With r²SCAN, we obtain for antifluorite dimagnesium carbide (-2.25% biaxial strain in the (001) plane) an average electron effective mass of 0.27 mₑ.
Calculations on CuMg2GaS4 in #121 with r²SCAN yield an average electron effective mass of 0.26 mₑ.
With r²SCAN, we obtain for BaCr2S4 in Pmmn an average electron effective mass of 2.00 mₑ.
Calculations on C16H13N3O2 in P-1 with r²SCAN+rVV10 yield an average electron effective mass of 15.00 mₑ.